[r²SCAN] CaYPt10 (Pmmm): mean Bader basin volume (Ca) = 13.2 Å³, mean Bader basin volume (Y) = 15.0 Å³, mean Bader basin volume (Pt) = 18.9 Å³
[r²SCAN] La2Cu7Al3 (P2/m, no. 10): mean Bader basin volume (La) = 21.3 Å³, mean Bader basin volume (Cu) = 16.7 Å³, mean Bader basin volume (Al) = 12.9 Å³
[r²SCAN+rVV10] cubic trisodium antimonide (Fm-3m, no. 225): mean Bader basin volume (Na) = 11.0 Å³, mean Bader basin volume (Sb) = 69.3 Å³
[r²SCAN+rVV10] Rb2AgPSe4 (P-1): mean Bader basin volume (Rb) = 29.1 Å³, mean Bader basin volume (Ag) = 23.2 Å³, mean Bader basin volume (P) = 15.0 Å³, mean Bader basin volume (Se) = 35.8 Å³
[r²SCAN] Pd3Pt4Zn2 (C2/m, no. 12): mean Bader basin volume (Pd) = 14.9 Å³, mean Bader basin volume (Pt) = 16.6 Å³, mean Bader basin volume (Zn) = 10.8 Å³
[r²SCAN] InAl5 (C2/m, no. 12): mean Bader basin volume (In) = 22.6 Å³, mean Bader basin volume (Al) = 16.7 Å³
[r²SCAN] Hf2NiP (P21/m): mean Bader basin volume (Hf) = 14.2 Å³, mean Bader basin volume (Ni) = 16.8 Å³, mean Bader basin volume (P) = 19.2 Å³
[r²SCAN] Li6Hf2O7 (C2/c, no. 15): mean Bader basin volume (Li) = 3.1 Å³, mean Bader basin volume (Hf) = 9.8 Å³, mean Bader basin volume (O) = 16.3 Å³
[r²SCAN+rVV10] Rb2MgNp2S6 (C2/m): mean Bader basin volume (Rb) = 28.3 Å³, mean Bader basin volume (Mg) = 6.1 Å³, mean Bader basin volume (Np) = 19.0 Å³, mean Bader basin volume (S) = 33.2 Å³
[r²SCAN] HfAlB4 (P6/mmm): mean Bader basin volume (Hf) = 11.8 Å³, mean Bader basin volume (Al) = 4.2 Å³, mean Bader basin volume (B) = 9.8 Å³
[r²SCAN+rVV10] Cs2NaRhBr6 (P-3m1, no. 164): mean Bader basin volume (Cs) = 38.8 Å³, mean Bader basin volume (Na) = 8.6 Å³, mean Bader basin volume (Rh) = 14.7 Å³, mean Bader basin volume (Br) = 36.4 Å³
[r²SCAN] La2MgZn2 (P4/mbm): mean Bader basin volume (La) = 27.0 Å³, mean Bader basin volume (Mg) = 19.0 Å³, mean Bader basin volume (Zn) = 31.1 Å³